Calculated properties

CoNi7 (Fm-3m) by r2SCAN -> unit cell volume 338.5 Å³, number of atoms in the cell 32
Cs2KCrBr6 (Fm-3m) by r2SCAN -> unit cell volume 1428 Å³, number of formula units Z 4